Calculated properties

## K2Pb2SeTe2 in C2/m, No. 12
r²SCAN+rVV10 results
hole effective mass mh* at 19° from the (100) normal: 0.18 m₀
hole effective mass along b: 0.88 m₀
mh* (19° from c): 1.9 m₀